1. CaCoCrVSe6 [P1]: DFT (r2SCAN) unit cell volume (70 atoms) 1502 Å³
2. RuAgGaAl [F-43m]: DFT (LDA) unit cell volume 226.0 Å³, number of atoms in the cell 16
3. rutile SnO2 [P42/mnm]: LAK unit cell volume (Z = 2) 73.36 Å³
4. L12 MnNi3: DFT (PBEsol) unit cell volume (Z = 1) 43.02 Å³
5. ZrCuSiAs-type LaZnAsO: DFT (r2SCAN) unit cell volume 152.3 Å³, number of formula units Z 2, volume per atom 19.04 Å³
6. MgCu2-type CaAl2: PET-MAD-S 1.6 (machine-learned potential) unit cell volume (Z = 8) 511.2 Å³
7. Fe2CoPtNi4 [Pmmm]: EAM (force field) unit cell volume (Z = 1) 90.74 Å³
8. MgCd3O4 [Pmmm]: DFT (r2SCAN) unit cell volume 98.74 Å³, number of formula units Z 1, volume per atom 12.34 Å³